Computed values

crystal & space group & system & functional & remark & result \\
\hline
B20 CoSi & P213 & - & PBEsol+DMFT & - & highest long-lived on-site d-electron moment in the paramagnetic (PM) phase 0.078 μB; maximum short-time (τ = 0) d-shell moment 1.314 μB \\
PdSe & R-3m & - & PBEsol+DMFT & - & highest long-lived on-site d-electron moment in the paramagnetic (PM) phase 0.030 μB; maximum short-time (τ = 0) d-shell moment 0.863 μB; quasiparticle mass enhancement 1.038 \\
MnAgCuSiTe4 & I-4, no. 82 & - & PBEsol+DMFT & - & highest long-lived on-site d-electron moment in the paramagnetic (PM) phase 4.833 μB; maximum short-time (τ = 0) d-shell moment 4.851 μB \\
MnB & I41/amd, no. 141 & - & PBEsol+DMFT & - & highest long-lived on-site d-electron moment in the paramagnetic (PM) phase 1.099 μB; maximum short-time (τ = 0) d-shell moment 2.149 μB; quasiparticle mass enhancement 2.586 \\
Al5RhY & P4/mmm, no. 123 & - & PBEsol+DMFT & - & highest long-lived on-site d-electron moment in the paramagnetic (PM) phase 0.000 μB; maximum short-time (τ = 0) d-shell moment 1.095 μB \\
PtRu3La2 & R-3m, no. 166 & lattice fixed to that of La2Ru3Co & PBEsol+DMFT & - & highest long-lived on-site d-electron moment in the paramagnetic (PM) phase 0.167 μB; maximum short-time (τ = 0) d-shell moment 1.551 μB; quasiparticle mass enhancement 1.205 \\
InPdPtPr & P63mc, no. 186 & - & PBEsol+DMFT & - & highest long-lived on-site d-electron moment in the paramagnetic (PM) phase 0.016 μB; maximum short-time (τ = 0) d-shell moment 0.720 μB; quasiparticle mass enhancement 1.004 \\
Mn6Pt2Fe & C2/m, no. 12 & - & PBEsol+DMFT & not the ground state & highest long-lived on-site d-electron moment in the paramagnetic (PM) phase 3.730 μB; maximum short-time (τ = 0) d-shell moment 3.856 μB \\